With DFT-r2SCAN, we obtain for ScNi2Al2Si (space group Cmcm) an energy of formation of -0.69 eV/atom.

With optB88-vdW, we obtain for Ir₃Rb₂CsS₆ (space group Cm, monoclinic) (remark: doubtful: it includes the strain energy of another functional's geometry) an energy of formation of -0.84 eV/atom.

With DFT (LDA), we obtain for ZnInN (space group P4/nmm) (remark: doubtful: it includes the strain energy of another functional's geometry) an energy of formation of 0.17 eV/atom.

With DFT-r2SCAN, we obtain for Ba2Ag3Al (space group Fmmm) an energy of formation of -0.23 eV/atom.

With rVV10, we obtain for Al2B4N3As3 (space group Amm2) an energy of formation of -0.15 eV/atom.

With DFT-PBEsol, we obtain for Mg2Cd2BeSe5 (space group Imm2) an energy of formation of -0.83 eV/atom.

With PBEsol+D3(BJ), we obtain for Ga₂In₄Sb₃As₃ (space group P-4m2, tetragonal) (remark: doubtful: it includes the strain energy of another functional's geometry) an energy of formation of -0.05 eV/atom.

Calculations on Sn₆Mg₆La (space group Immm, orthorhombic) with DFT-r2SCAN yield an energy of formation of -0.24 eV/atom.

With BEEF-vdW, we obtain for Pt₂SSe₂Te (space group P3m1, trigonal) an energy of formation of -0.31 eV/atom.

Calculations on NiIrSi₂ (space group Pmm2, orthorhombic) with vdW-DF2 yield an energy of formation of -0.20 eV/atom.

Calculations on Sr2LaO3 (space group I4/mmm) with DFT-r2SCAN yield an energy of formation of -2.96 eV/atom.

Calculations on ScPd6In2 (space group P-62m) with r2SCAN+rVV10 yield an energy of formation of -0.62 eV/atom.

With AM05, we obtain for Al₃ZrHf (space group Cc, monoclinic) (2 + 2 superlattice) (remark: doubtful: it includes the strain energy of another functional's geometry) an energy of formation of -0.48 eV/atom.

Calculations on zinc silicate (space group I-42m, tetragonal) with GAM (remark: doubtful: it includes the strain energy of another functional's geometry) yield an energy of formation of -1.87 eV/atom. Measurements on Zn2SiO4 (willemite, R-3) find a formation enthalpy of -1584 kJ/mol (298 K).

With DFT-r2SCAN, we obtain for SnIn₃Sr₂ (space group Cm, monoclinic) an energy of formation of -0.58 eV/atom.

With r2SCAN+rVV10, we obtain for PdCu₂Te₆ (space group P-31m, trigonal) an energy of formation of -0.12 eV/atom.

Calculations on Tl3BiPu2S6 (space group C2/m) with r2SCAN+rVV10 yield an energy of formation of -1.18 eV/atom.

Calculations on CrCu₃Se₄ (space group I-42m, tetragonal) with DFT-r2SCAN yield an energy of formation of -0.32 eV/atom.

Calculations on Cu₄BaO₄ (space group P4/nbm, tetragonal) with DFT-r2SCAN yield an energy of formation of -1.11 eV/atom.

Calculations on RbNi(CN)2Cl (space group I4/mmm) with DFT-r2SCAN yield an energy of formation of -0.46 eV/atom.

With HSE06+D3, we obtain for C₂N₄Cl₂ (space group P2₁/c, monoclinic) an energy of formation of 0.38 eV/atom.

With DFT-r2SCAN, we obtain for Cm2Ni2Cu (space group Immm) an energy of formation of -0.29 eV/atom.

Calculations on beta-copper(II) pyrovanadate (space group C2/c, monoclinic) with DFT-r2SCAN (remark: not the ground state) yield an energy of formation of -1.89 eV/atom.

With DFT-r2SCAN, we obtain for AgPt₂Pd₂Sr (space group Imm2, orthorhombic) an energy of formation of -0.45 eV/atom.

Calculations on Pt3Bi4Te2 (space group P31m) with r2SCAN+D4 yield an energy of formation of -0.32 eV/atom.

Calculations on Cr₂₃C₆ (space group Fm-3m, cubic) with RPBE yield an energy of formation of -0.04 eV/atom. When Cr23C6 (Fm-3m) is measured, the formation enthalpy is -87.2 kcal/mol (298 K).

With r2SCAN+rVV10, we obtain for C₁₄H₁₀ClP (space group P2₁, monoclinic) an energy of formation of -0.01 eV/atom.

With DFT-r2SCAN, we obtain for tungsten(VI) oxide (space group P2₁/c, monoclinic) an energy of formation of -2.31 eV/atom. In the lab, WO3 (yellow, P21/c) shows a formation enthalpy of -200.8 kcal/mol (298 K).

With DFT (LDA), we obtain for GaMoHf (space group I4mm, tetragonal) an energy of formation of -0.25 eV/atom.

With DFT-r2SCAN, we obtain for Ga5TiO4 (space group P-1) an energy of formation of -1.65 eV/atom.

Calculations on YCo4Ir (space group P-6m2) with DFT-r2SCAN yield an energy of formation of -0.16 eV/atom.

With r2SCAN+rVV10, we obtain for Cu₂CsSbCl₆ (space group R-3, rhombohedral) an energy of formation of -1.10 eV/atom.